{"compound": "MnP-type nickel monosilicide", "method": "PET-OMAD-S (machine-learned potential)", "unit cell volume [Å³]": 94.60, "number of atoms in the cell": 8}
{"compound": "Si₃C₂Ge", "space_group": "No. 119", "method": "MACE-MPA-0 (machine-learned potential)", "unit cell volume [Å³]": 159.7, "number of formula units Z": 2, "volume per atom [Å³]": 13.31}
{"compound": "Pd₂Ge (palladium germanide)", "space_group": "No. 194", "method": "revPBE", "unit cell volume [Å³]": 94.64, "number of formula units Z": 2}
{"compound": "GaTeCl", "space_group": "No. 58", "method": "vdW-DF-cx", "unit cell volume (12 atoms) [Å³]": 342.2}
{"compound": "ZrW₂O₈ (zirconium tungstate)", "space_group": "No. 12", "method": "DFT (PBEsol)", "remark": "doubtful", "unit cell volume (Z = 2) [Å³]": 373.6}
{"compound": "intermetallic PdPt₇Sn", "space_group": "No. 44", "method": "DFT (PBEsol)", "unit cell volume [Å³]": 276.9, "number of formula units Z": 2}
{"compound": "CdHgS₂ (cadmium mercury sulfide)", "space_group": "No. 160", "method": "Stillinger-Weber (force field)", "unit cell volume (hexagonal axes) [Å³]": 299.9, "number of formula units Z": 3}
{"compound": "alpha-hafnium metal", "method": "TPSS", "unit cell volume [Å³]": 43.88, "number of atoms in the cell": 2}